DFT results

r²SCAN+rVV10 run on K₂Pt (110) with a BP (110) overlayer finished: work of interfacial separation = 1.28 J/m², shortest distance across the interface = 2.12 Å, interface dipole = 3.04 eV
r²SCAN+rVV10 run on monoclinic BiVO₄ (110) with a MnF₂ (100) overlayer finished: work of interfacial separation = 0.676 J/m², shortest distance across the interface = 2.03 Å, interface dipole = 0.903 eV
r²SCAN+rVV10 run on ZnO (101̄0) with a Pt (100) overlayer (remark: this method failed a lab check: work of separation) finished: work of interfacial separation = 2.14 J/m²
r²SCAN+rVV10 run on AgInO₂ (011̄2) with a TeO₂ (101) overlayer finished: work of interfacial separation = 0.656 J/m², shortest distance across the interface = 2.15 Å, interface dipole = -0.165 eV